First-principles data

[r²SCAN] Ti4GaSnN2 in P-6m2: shear modulus = 101 GPa, Young's modulus = 252 GPa, Poisson ratio = 0.25, density = 6.23 g/cm³, hydrostatic bulk modulus = 165 GPa, universal anisotropy index = 0.05
[r²SCAN] Y4Ga5Si2 in P2/m: shear modulus = 43.4 GPa, Young's modulus = 110 GPa, Poisson ratio = 0.27, density = 5.46 g/cm³, hydrostatic bulk modulus = 79.9 GPa, universal anisotropy index = 1.2
[r²SCAN] Sr3Cu2Au4 in No. 12: shear modulus = 22.2 GPa, Young's modulus = 59.1 GPa, Poisson ratio = 0.33, density = 8.92 g/cm³, hydrostatic bulk modulus = 52.9 GPa, universal anisotropy index = 0.41
[r2SCAN+U] BaEr2CoO5 in No. 71: shear modulus = 74.6 GPa, Young's modulus = 192 GPa, Poisson ratio = 0.29, density = 8.35 g/cm³, hydrostatic bulk modulus = 149 GPa, universal anisotropy index = 0.77
[r2SCAN+rVV10] Y6NiBi2 in No. 189: shear modulus = 37.3 GPa, Young's modulus = 93.4 GPa, Poisson ratio = 0.25, density = 6.73 g/cm³, hydrostatic bulk modulus = 62.2 GPa, universal anisotropy index = 0.15
[r²SCAN] Pd3AuSn2 in P-3m1: shear modulus = 20.9 GPa, Young's modulus = 59.6 GPa, Poisson ratio = 0.43, density = 12 g/cm³, hydrostatic bulk modulus = 137 GPa, universal anisotropy index = 2.0
[r2SCAN+rVV10] AgScTe2 in No. 113: shear modulus = 24.6 GPa, Young's modulus = 64.1 GPa, Poisson ratio = 0.30, density = 6.42 g/cm³, hydrostatic bulk modulus = 54.5 GPa, universal anisotropy index = 0.89
[r2SCAN+rVV10] SiTeS in No. 14: shear modulus = 6.9 GPa, Young's modulus = 17.8 GPa, Poisson ratio = 0.29, density = 3.57 g/cm³, hydrostatic bulk modulus = 13.8 GPa, universal anisotropy index = 12
[r²SCAN] ReIrGeSi2 in Pbcn: shear modulus = 123 GPa, Young's modulus = 312 GPa
[r2SCAN+U+rVV10] PbNi2Re2TeO14 in P3: shear modulus = 31 GPa, Young's modulus = 78 GPa
[r²SCAN] Ti3P in No. 82: shear modulus = 91.1 GPa, Young's modulus = 228 GPa, Poisson ratio = 0.25, density = 4.72 g/cm³, hydrostatic bulk modulus = 153 GPa, universal anisotropy index = 0.04 [observed: Ti3P (P42/n): density = 4.64 g/cm³ (X-ray)]
[r²SCAN] HfTi2NiPd3As4 in Pm: shear modulus = 59.1 GPa, Young's modulus = 155 GPa, Poisson ratio = 0.32, density = 8.66 g/cm³, hydrostatic bulk modulus = 139 GPa, universal anisotropy index = 0.19
[r²SCAN] Ca3Fe3N5 in P-1: shear modulus = 51.0 GPa, Young's modulus = 132 GPa, Poisson ratio = 0.30, density = 4.07 g/cm³, hydrostatic bulk modulus = 109 GPa, universal anisotropy index = 0.91
[r2SCAN+rVV10] YTe2 in No. 129: shear modulus = 28 GPa, Young's modulus = 73 GPa
[r²SCAN] Hf3Ti3CoAs2 in No. 189: shear modulus = 85.6 GPa, Young's modulus = 216 GPa, Poisson ratio = 0.26, density = 9.66 g/cm³, hydrostatic bulk modulus = 151 GPa, universal anisotropy index = 0.40
[r2SCAN+rVV10] B3 BeS: shear modulus = 70 GPa, Young's modulus = 170 GPa
[r2SCAN+U] Cs4CaNi3F12 in No. 166: shear modulus = 25.5 GPa, Young's modulus = 65.8 GPa, Poisson ratio = 0.29, density = 4.82 g/cm³, hydrostatic bulk modulus = 51.6 GPa, universal anisotropy index = 0.05
[r2SCAN+rVV10] Sr8P5Te in No. 82: shear modulus = 25.0 GPa, Young's modulus = 62.8 GPa, Poisson ratio = 0.26, density = 4.02 g/cm³, hydrostatic bulk modulus = 42.9 GPa, universal anisotropy index = 0.42
[r²SCAN] Sc3Co2RuSn3 in P-62m: shear modulus = 55.0 GPa, Young's modulus = 141 GPa, Poisson ratio = 0.28, density = 7.27 g/cm³, hydrostatic bulk modulus = 104 GPa, universal anisotropy index = 0.33
[r²SCAN] Ti2Ni3CuAl2 in No. 156: shear modulus = 77.2 GPa, Young's modulus = 200 GPa, Poisson ratio = 0.30, density = 6.10 g/cm³, hydrostatic bulk modulus = 163 GPa, universal anisotropy index = 0.33
[GGA-PBEsol] GaGeO3 in No. 162: shear modulus = 58 GPa, Young's modulus = 150 GPa
[r²SCAN] Zr2Co2In in P4/mbm: shear modulus = 61 GPa, Young's modulus = 157 GPa
[r²SCAN] ScCuZnAl in No. 216: shear modulus = 56.0 GPa, Young's modulus = 143 GPa, Poisson ratio = 0.28, density = 5.47 g/cm³, hydrostatic bulk modulus = 107 GPa, universal anisotropy index = 0.99
[r²SCAN] BaRh2Al5 in No. 71: shear modulus = 40.8 GPa, Young's modulus = 93.9 GPa, Poisson ratio = 0.15, density = 4.99 g/cm³, hydrostatic bulk modulus = 36.8 GPa, universal anisotropy index = 1.2